Calculated properties

compound	symmetry	measured	method	result
Ca$_{3}$Ta$_{2}$Nb$_{2}$O$_{8}$F$_{2}$	No. 11	-	r²SCAN	shear modulus 80 GPa; Young's modulus 204 GPa
ZrTaC$_{2}$	No. 141	-	r²SCAN	shear modulus 207 GPa; Young's modulus 501 GPa
Mn2ZrNbO8	Cmmm	-	r2SCAN+U	shear modulus 96.1 GPa; Young's modulus 248 GPa; Poisson ratio 0.29; density 5.26 g/cm³; hydrostatic bulk modulus 191 GPa; universal anisotropy index 1.8
AlOF	Cmcm	-	r²SCAN	shear modulus 67 GPa; Young's modulus 171 GPa
PtSnS	P213	PtSnS (orthorhombic): density = 10.06 g/cm³ (X-ray density)	r²SCAN	shear modulus 66.3 GPa; Young's modulus 169 GPa; Poisson ratio 0.27; density 9.81 g/cm³; hydrostatic bulk modulus 124 GPa; universal anisotropy index 0.14
Li3Nd2(BO3)3	P21/c	-	r²SCAN	shear modulus 45.6 GPa; Young's modulus 120 GPa; Poisson ratio 0.32; density 4.61 g/cm³; hydrostatic bulk modulus 107 GPa; universal anisotropy index 0.36
Ba$_{4}$InSnSb$_{2}$O$_{12}$	No. 166	-	PBEsol	shear modulus 82 GPa; Young's modulus 205 GPa
KLiCu$_{2}$Cl$_{4}$	No. 23	-	r2SCAN+rVV10	shear modulus 9.3 GPa; Young's modulus 23.8 GPa; Poisson ratio 0.28; density 2.90 g/cm³; hydrostatic bulk modulus 17.2 GPa; universal anisotropy index 0.53